Simulation summary

CHf4N3 (space group P4/mmm); r2SCAN meta-GGA; unit cell volume (8 atoms) 94.56 Å³
Ag3ZrNbS5 (space group P3); r²SCAN+rVV10; unit cell volume (Z = 4) 805.2 Å³
Al3Ge2Hf3Mn (space group P-62m); r2SCAN meta-GGA; unit cell volume 149.9 Å³; number of atoms in the cell 9
Sb2Sc6W (space group P-62m); r2SCAN meta-GGA; unit cell volume (9 atoms) 206.5 Å³; volume per atom 22.94 Å³
W6Mo (space group P-1); EAM (force field); unit cell volume 111.0 Å³; number of atoms in the cell 7
Al2Te4Ti (space group R3m); rev-vdW-DF2; unit cell volume (hexagonal axes, 21 atoms) 607.5 Å³; volume per atom 28.93 Å³
CsCl-type BaS; DFT (PBE); unit cell volume (2 atoms) 57.34 Å³; volume per atom 28.67 Å³
AgNi3Pd (space group C2/c); r2SCAN meta-GGA; unit cell volume (Z = 4) 258.8 Å³
NPSc2 (space group P4/mmm); r²SCAN+D3(BJ)-ATM; unit cell volume (4 atoms) 60.31 Å³; volume per atom 15.08 Å³
Al2CuTi3 (space group P3m1); r2SCAN meta-GGA; unit cell volume 95.49 Å³; number of atoms in the cell 6; volume per atom 15.91 Å³
CaSe3Sr2 (space group Cmcm); DFT (PBEsol); unit cell volume 684.9 Å³; number of formula units Z 4
I6KTa (space group F-43m); r2SCAN meta-GGA; unit cell volume (32 atoms) 1513 Å³; volume per atom 47.29 Å³
FeGa2Mn (space group Pmmm); r2SCAN meta-GGA; unit cell volume (Z = 1) 53.84 Å³
BaO6SrZr2 (space group R3m); MACE-MPA-0 (machine-learned potential); unit cell volume (hexagonal axes) 454.1 Å³; number of atoms in the cell 30
C2Hf4N3Zr (space group Imm2); DFT (PBE); unit cell volume (Z = 2) 244.1 Å³
ReSiO4 (space group C2/m); HSE06 hybrid DFT; unit cell volume (24 atoms) 222.7 Å³
GaAlN2 (space group Pna21); r²SCAN+rVV10; unit cell volume 173.3 Å³; number of atoms in the cell 16
FeNi6Pt (space group P4/mmm); EAM (force field); unit cell volume 89.48 Å³; number of formula units Z 1
SrZnBiH (space group P3m1); DFT (PBEsol); unit cell volume (Z = 1) 86.76 Å³
LaPdAg (space group Pmma); r2SCAN meta-GGA; unit cell volume 142.4 Å³; number of atoms in the cell 6
Ga6LaSi (space group P4/mmm); HSE06 hybrid DFT; unit cell volume 159.4 Å³; number of atoms in the cell 8
AsHf4PSb2 (space group P-3m1); HSE06 hybrid DFT; unit cell volume (8 atoms) 167.9 Å³
KLiNi6O12Sb2 (space group C2/m); r²SCAN+U; unit cell volume 535.9 Å³; number of formula units Z 2
Ba3Pt2Sn3 (space group Cmcm); r2SCAN meta-GGA; unit cell volume 984.3 Å³; number of atoms in the cell 32